Computed values

DFT-LDA predicts that Al3TaO7 (space group C2221) has a volume of the unit cell (Z = 4) of 428.6 Å³.
HSE predicts that Sr3Sb2O8 (space group R-3m) has a volume of the unit cell (hexagonal axes, 39 atoms) of 622.8 Å³.
r²SCAN gives YNi4GaAl2 (space group R-3m) a volume of the unit cell (hexagonal axes) of 343.7 Å³ and a number of formula units Z of 3.
r²SCAN gives Sr2TeF2 (space group I4/mmm) a volume of the unit cell of 228.9 Å³ and a number of formula units Z of 2.
mBEEF gives intermetallic CuCo5 (space group P-62m) a volume of the unit cell of 64.29 Å³, a number of formula units Z of 1 and a volume per atom of 10.72 Å³.
PET-OMAD-S (machine-learned potential) gives intermetallic MgHfIrGa (space group F-43m) a volume of the unit cell of 257.9 Å³ and a number of atoms in the cell of 16.
rev-vdW-DF2 predicts that LiNO3 (space group R-3c) has a volume of the unit cell (hexagonal axes) of 287.4 Å³, a number of formula units Z of 6 and a volume per atom of 9.580 Å³.
HSE06+D3 predicts that InBS2 (space group I4/mcm) has a volume of the unit cell of 293.3 Å³ and a number of formula units Z of 4.
DFT-LDA predicts that Tl-2201 (Tl2Ba2CuO6) (space group I4/mmm) has a volume of the unit cell of 332.7 Å³ and a number of formula units Z of 2.
r2SCANh predicts that cesium tin iodide (Cs2SnI6) (space group Fm-3m) has a volume of the unit cell (Z = 4) of 1653 Å³ and a volume per atom of 45.93 Å³.
r²SCAN predicts that intermetallic Fe3Pt7 (space group C2/m) has a volume of the unit cell of 583.2 Å³, a number of atoms in the cell of 40 and a volume per atom of 14.58 Å³.
MACE-MPA-0 (machine-learned potential) predicts that GeO2 (space group Pna21) has a volume of the unit cell of 200.5 Å³, a number of formula units Z of 4 and a volume per atom of 16.70 Å³.
r²SCAN predicts that iron cobalt silicide (Fe2CoSi3) (space group Cmmm) has a volume of the unit cell (Z = 2) of 124.0 Å³.
PET-OMat-S (machine-learned potential) predicts that Pt4SiGe3 (space group R3) has a volume of the unit cell (hexagonal axes) of 393.5 Å³ and a number of atoms in the cell of 24.
TM predicts that Ca2SiGeO6 (space group Fm-3m) has a volume of the unit cell of 394.3 Å³, a number of formula units Z of 4 and a volume per atom of 9.857 Å³.
r²SCAN predicts that HMnOI (space group Cmc21) has a volume of the unit cell of 271.3 Å³ and a number of formula units Z of 4.
PET-OMat-S (machine-learned potential) predicts that T′-phase La2CuO4 has a volume of the unit cell (Z = 2) of 203.9 Å³.
EAM (force field) predicts that intermetallic Ti8Ta (space group I4/mmm) has a volume of the unit cell of 321.6 Å³ and a number of atoms in the cell of 18.
HSE predicts that scandium aluminum gallium phosphide (ScAl6GaP8) (space group P3m1) has a volume of the unit cell of 337.7 Å³ and a number of atoms in the cell of 16.
GGA-PBEsol predicts that CdZnTe2 (space group R3m) has a volume of the unit cell (hexagonal axes) of 372.8 Å³ and a number of atoms in the cell of 12.
HISS gives intermetallic Np2TaRh9 (space group P-3m1) (remark: doubtful: the cell isn't fully relaxed) a volume of the unit cell (12 atoms) of 186.1 Å³.
r²SCAN gives KSb2 (space group C2/m) a volume of the unit cell of 224.1 Å³, a number of atoms in the cell of 6 and a volume per atom of 37.34 Å³.
GGA-PBE gives alpha-WB (space group I41/amd) a volume of the unit cell of 167.6 Å³ and a number of atoms in the cell of 16.
GGA-PBEsol gives Cu2ZnGeS4 (space group Ama2) a volume of the unit cell of 582.8 Å³, a number of formula units Z of 4 and a volume per atom of 18.21 Å³.